DFT results

hexagonal Pb3Na5Sb (P6_3/mcm, No. 193) | r²SCAN | share of sunlight that a flat surface absorbs: 25 % | plasmonic quality −ε1/ε2 at 300 nm: 0.56 | reflectance at 300 nm: 46 % | transmittance of daylight through a film 10 nm thick: 35 % | contrast of the reflectance between polarisations at 300 nm: 22 points | ratio of the second-greatest to the greatest of the three principal plasma energies: 0.68
rhombohedral TiZrN2 (R3m, No. 160) | PET-MAD-S 1.6 (machine-learned potential) | energy of formation: -1.62 eV per atom
cubic BAs (F-43m), +3% biaxial strain in the (001) plane | GW (G0W0 from PBE) | calculated band gap: 1.15 eV [experiment: unstrained BAs (zincblende, F-43m): band gap = 1.82 eV]
tetragonal VBi2O5 (I4mm, No. 107) | r2SCAN+U | density: 8.06 g/cm³ | energy above competing phases: 69 meV/atom
hexagonal ScHoB4 (P6/mmm, No. 191) | r²SCAN | density: 6.41 g/cm³ | energy above competing phases: 11 meV/atom | states at Fermi level: 0.29 per eV per atom
(100)-oriented tetragonal Ni2CoSi6 surface (I4/mmm, No. 139), film thickness 5.7 Å | GGA-PBE | mean distance to the nearest neighbour: 2.320 Å | distance between the film's outermost nuclei: 3.959 Å | shortest distance between two atoms: 2.286 Å
VTiNbN3 (I4mm) | GGA-PBEsol | energy of formation: -1.40 eV per atom
(010)-oriented orthorhombic Si3Ge2Sn surface (Imm2, No. 44), film thickness: 6.0 Å, termination: H | GGA-PBEsol | surface ionization energy: 4.51 eV
hexagonal Rh4SrGe6 (P-6m2, No. 187), wavelength: 633, thickness: 10 | GGA-PBEsol | mean absorption of a small sphere in water from 700 to 1350 nm: 4.7 μm² per μm³ | mean ε2 of the transitions between bands from 800 to 2500 nm: 50.9
orthorhombic germanium difluoride (GeF2) (Pnma, No. 62) | r²SCAN | energy of formation: -2.17 eV per atom [experiment: GeF2 (P212121): formation enthalpy = -157.35 kcal/mol (298 K)]
Ruddlesden-Popper barium orthostannate (I4/mmm, No. 139) | WC | mean electron mass: 0.38 electron masses
trigonal tellurium dioxide (TeO2) (P-3, No. 147) | r2SCAN+rVV10 | net moment: 0.00 μB per atom